Computed values

- ordered PtS1.6Se0.4 in P-3m1, #164: r²SCAN+D3(BJ) unit cell volume 285.2 Å³, number of atoms in the cell 15
- Pb7BeSn24Te32 in R3m, #160: HSEsol unit cell volume (hexagonal axes, 192 atoms) 6075 Å³, volume per atom 31.64 Å³
- InAlSiO4 in P63, #173: r²SCAN+rVV10 unit cell volume (Z = 2) 207.8 Å³
- Th2TcMn3 in R-3m, #166: r²SCAN unit cell volume (hexagonal axes, 18 atoms) 350.5 Å³
- ordered CdSe0.4Te0.6 in I-4m2, #119: Stillinger-Weber (force field) unit cell volume (20 atoms) 627.3 Å³
- Cu2MnSiTe4 in I-42m, #121: r²SCAN+rVV10 unit cell volume 429.3 Å³, number of atoms in the cell 16
- TiNbAl4 in F-43m, #216: OFR2 unit cell volume (24 atoms) 374.3 Å³, volume per atom 15.60 Å³
- Li2BeSiO4 in I-4: r²SCAN unit cell volume (Z = 2) 140.6 Å³
- ordered Na0.5Li0.5NbO3 in R3, #146: PBEsol unit cell volume (hexagonal axes) 340.2 Å³, number of atoms in the cell 30
- half-Heusler TiPtSn in F-43m: BEEF-vdW unit cell volume 244.8 Å³, number of atoms in the cell 12
- RuO2 in P42/mnm, #136: HISS unit cell volume (6 atoms) 60.91 Å³
- Pd6BiSb in Pmma, #51: r²SCAN unit cell volume (16 atoms) 267.8 Å³
- Ba5SrZrO8 in Immm, #71: r²SCAN+D3(BJ) unit cell volume (30 atoms) 602.2 Å³
- VMoS4 in P-6m2, #187: PBE+D3(BJ) unit cell volume 101.2 Å³, number of atoms in the cell 6
- Rb2TlAs in P21/m, #11: r²SCAN+rVV10 unit cell volume (Z = 2) 309.0 Å³, volume per atom 38.63 Å³
- In3AsSb2 in I-4m2: r²SCAN unit cell volume (12 atoms) 394.9 Å³